Simulation summary

DFT-r2SCAN predicts that a (0001)-oriented surface of Li2 Mo2 O8 Zn1 (space group R3) (on: cation) has an adsorption energy of H2O on a metal or metalloid ion of -1.01 eV, an adsorption energy of NH3 on a metal or metalloid ion of -1.31 eV and an adsorption energy of H2O on a metal or metalloid ion less that of NH3 of 0.30 eV.

r2SCAN+U gives a (010)-oriented surface of B1 Mn2 O4 (space group P21/c) (on: cation) (remark: with the H2O split) an adsorption energy of H2O on a metal or metalloid ion of -2.03 eV and an adsorption energy of CO on a metal or metalloid ion less that of H2O of 1.53 eV.